{"formula": "Mg₃SSe₂", "sg": "P-3m1, #164", "xc": "r2SCAN", "theoretical smallest valence-to-conduction band separation at the same k-point [eV]": 3.50}
{"formula": "AgGaSn₃", "sg": "C2/m, #12", "xc": "r2SCAN", "main component Vzz of the EFG tensor at Ag [×10²¹ V/m²]": 2.39, "(Vxx − Vyy)/Vzz at the Ag site": 0.92, "main component Vzz of the EFG tensor at Ga [×10²¹ V/m²]": -6.15, "(Vxx − Vyy)/Vzz at the Ga site": 0.76, "magnitude of e²qQ/h at the Ga site [MHz]": 25.4, "highest ν_NQR(Ga) [MHz]": 13.9}
{"formula": "BaGa₂Ge₂Sr", "sg": "P6₃/mmc, #194", "xc": "r2SCAN", "main component Vzz of the EFG tensor at Ba [×10²¹ V/m²]": 0.98, "(Vxx − Vyy)/Vzz at the Ba site": 0.00, "magnitude of e²qQ/h at the Ba site [MHz]": 5.59, "highest ν_NQR(Ba) [MHz]": 2.80, "main component Vzz of the EFG tensor at Sr [×10²¹ V/m²]": 1.27, "(Vxx − Vyy)/Vzz at the Sr site": 0.00}
{"formula": "GaIn₂Sn₂Zn", "sg": "Ibam, #72", "xc": "r2SCAN", "main component Vzz of the EFG tensor at Zn [×10²¹ V/m²]": 0.87, "(Vxx − Vyy)/Vzz at the Zn site": 0.52, "magnitude of e²qQ/h at the Zn site [MHz]": 2.56, "highest ν_NQR(Zn) [MHz]": 0.732, "main component Vzz of the EFG tensor at In [×10²¹ V/m²]": 2.89, "(Vxx − Vyy)/Vzz at the In site": 0.86}
{"formula": "Ru₄Si₃V", "sg": "P4/mmm, #123", "xc": "r2SCAN", "main component Vzz of the EFG tensor at V [×10²¹ V/m²]": -6.98, "(Vxx − Vyy)/Vzz at the V site": 0.00, "magnitude of e²qQ/h at the V site [MHz]": 8.78, "highest ν_NQR(V) [MHz]": 1.88, "main component Vzz of the EFG tensor at Ru [×10²¹ V/m²]": 0.29, "(Vxx − Vyy)/Vzz at the Ru site": 0.62}
{"formula": "AsFeNi", "sg": "P-62m, #189", "xc": "WC", "remark": "not the ground state", "electronic DOS in a window of about ±0.2 eV centered on the Fermi energy [states/eV per atom]": 0.858, "spin polarization around the Fermi energy [%]": -54.93, "largest local spin magnetic moment μ_spin [μ_B]": 1.571}
{"formula": "Ag7SnTe6", "sg": "R3", "xc": "r2SCAN+rVV10", "plasma frequency ωp [eV]": 2.46, "RMS Fermi velocity [×10⁵ m/s]": 3.70, "ρ0λ product [×10⁻¹⁶ Ω m²]": 32.5, "ωp,min [eV]": 1.80, "ωp,max [eV]": 2.73, "best-axis ρλ [×10⁻¹⁶ Ω m²]": 27.2}
{"formula": "C₂HCl₅", "sg": "Pnma, #62", "case": "P = 1.5 GPa", "xc": "HSE06+D3", "theoretical Eg [eV]": 6.21}
{"formula": "CoO₄Sb₂", "sg": "P4₂/m, #84", "case": "T = 600 K", "xc": "r2SCAN+U", "median free path ℓ of the phonons that carry heat [nm]": 4.8, "median speed of heat-carrying phonons [km/s]": 1.8, "median relaxation time τ of the heat carriers [ps]": 2.8}
{"formula": "Ge₂Pt₃Sn₂", "sg": "C2/m, #12", "xc": "r2SCAN", "volume-specific absorption cross-section σ_abs/V of a small sphere in H₂O (400–700 nm) [μm²/μm³]": 14, "volume-specific absorption cross-section σ_abs/V of a small sphere in H₂O (700–1350 nm) [μm²/μm³]": 4.0}
{"formula": "AgPS₄Zn", "sg": "Pna2₁, #33", "case": "Zn antisite on the S site (Zn_S), crystallographic site 4a located at 0.11, 0.75, 0.33", "xc": "HSE06", "(+/2+) charge transition level above the VBM [eV]": 1.18, "(+/2+) charge transition level below the CBM [eV]": 2.22, "(0/+) charge transition level above the VBM [eV]": 1.28, "(0/+) charge transition level below the CBM [eV]": 2.12, "(2-/0) charge transition level above the VBM [eV]": 2.12, "(2-/0) charge transition level below the CBM [eV]": 1.27}
{"formula": "K2AuBi", "sg": "Cmcm", "xc": "r2SCAN + spin-orbit coupling", "remark": "The undoped crystal's own electrons and holes change the coefficient by 10 μV/K or more up to 10¹⁸ per cm³ at 900 K, and the second set's often at heavier doping and lower temperature too. Those values hang on the gap, and on giving electrons and holes the same relaxation time. r2SCAN usually makes a gap too narrow. HSE06 gives these bands a gap of 1.28 eV", "Seebeck coefficient S of the undoped material at 600 K [μV/K]": -418, "Seebeck coefficient S of the undoped material at 900 K [μV/K]": -330}